Calculated properties

Q: What does r2SCAN+rVV10 give for orthorhombic YTe2S [Cmcm]?
A: The energy above the convex hull is 85 meV per atom, the atomization energy per atom is 4.39 eV atom⁻¹, the DOS(EF) is 0.15 per eV per atom, the Sommerfeld constant without mass enhancement is 1.44 mJ/(mol K²), the calculated density is 5.84 g/cc and the formation energy per atom including spin-orbit coupling is -1.281 eV atom⁻¹.

Task: estimate the r2SCAN meta-GGA result for Cu5Sn4 with 3 of 15 Cu atoms replaced by Co.
Answer: (V_compound − V_elements)/V_elements -8.16 %, formation enthalpy -0.0365 eV/atom and energy relative to the lowest-energy decomposition products 0.0095 eV/atom

Task: estimate the PBEsol+DMFT result for tetragonal rutile VO2 (under +3.6% shear between [110] and [001]).
Answer: electronic specific heat coefficient Cel/T 21.582 mJ/(mol K²)

Q: What does r2SCAN meta-GGA give for orthorhombic TiTa2B4 [Immm]?
A: The energy above the convex hull is 15 meV per atom, the atomization energy per atom is 7.45 eV atom⁻¹, the DOS(EF) is 0.18 per eV per atom, the Sommerfeld constant without mass enhancement is 2.94 mJ/(mol K²), the calculated density is 10.65 g/cc and the formation energy per atom including spin-orbit coupling is -0.970 eV atom⁻¹.